First-principles data

With RPA@r2SCAN, we obtain for Ca₄H₆BrCl in C2/m, #12 an enthalpy of mixing ΔH_mix from the P3̄m1 end members Ca₂H₃Br and Ca₂H₃Cl of -4.102 meV atom⁻¹.